Sc2Ge (Pnma, #62)
functional: r²SCAN+rVV10
total spin moment: 0.00 μB per formula unit

Ta5Mn4Co (P4/mmm, #123)
functional: HLE17
remark: other calculations of this phase find no net moment
net magnetic moment: 5.56 μB per formula unit

Pr2GaAl2Ge (Pmm2, #25)
functional: r2SCAN meta-GGA
remark: 4f moments left out
total magnetic moment: 0.00 μB per formula unit

Np2Zr2O5Se2 (I4/mmm, #139)
functional: r2SCAN meta-GGA
total spin moment: 8.00 μB/formula unit

Li12FeCr3Ti4O20 (Pm, #6)
functional: r²SCAN+U
remark: the magnetic order is undecided
total magnetic moment: 2.0 μB/formula unit

ZrNi4As2 (P4_2/mnm, #136)
functional: r2SCAN meta-GGA
remark: the magnetic order is undecided
total spin moment: 0.57 μB/formula unit

Fe8Co2SnSi (I4/mmm, #139)
functional: DFT-LDA
remark: another spin order may be lower
magnetic moment: 19.89 μB per formula unit

TaWAu (P4/nmm, #129)
functional: GGA-PBEsol
net moment per formula unit: 0.00 μB

SrPd2Pb2 (C2/m)
functional: r2SCAN meta-GGA
total magnetic moment: 0.00 μB/formula unit

MgCoC (Cmmm)
functional: r2SCAN meta-GGA
total magnetic moment per formula unit: 0.00 μB

HoBiO3 (R3c)
functional: r2SCAN meta-GGA
remark: 4f moments left out
magnetic moment: 0.00 μB/formula unit

RbCoAs3O9 (P1)
functional: r2SCAN meta-GGA
remark: another spin order may be lower
magnetic moment: 3.00 μB per formula unit

Cu3S2 (R-3m, #166)
functional: GGA-PBEsol
net moment per formula unit: 0.00 μB

RbIrCl6 (R-3, #148)
functional: r²SCAN+rVV10
magnetic moment per formula unit: 0.00 μB

Cr3Si (Fm-3m)
functional: optB88-vdW
remark: doubtful; another spin order may be lower
total spin moment per formula unit: 1.33 μB

L10 NiPt (P4/mmm, #123)
functional: revPBE
net magnetic moment per f.u.: 1.12 μ_B

Ca7FeHf6N14 (P-1, #2)
functional: r2SCAN meta-GGA
total spin moment: 0.00 μB per formula unit

CeRh3 (Pm-3m, #221)
functional: r²SCAN+D4
net magnetic moment: 0.00 μB per formula unit

Ca2Pd2Ge (Fdd2, #43)
functional: r2SCAN meta-GGA
total spin moment: 0.00 μB per formula unit

Eu2CdB2O6 (C2/m, #12)
functional: PBE+U
remark: another spin order may be lower
net magnetic moment per f.u.: 14.00 μ_B

Ga2AlAsSe3 (Cm, #8)
functional: HSEsol
total magnetic moment: 0.00 μB per formula unit

LiSi2B (C222_1, #20)
functional: r2SCAN meta-GGA
total spin moment: 0.00 μB per formula unit

TiCrB4 (P6/mmm, #191)
functional: r2SCAN meta-GGA
magnetic moment per formula unit: 2.00 μB

PdTl2 (I4/mcm)
functional: r²SCAN+rVV10
total spin moment: 0.00 μB/formula unit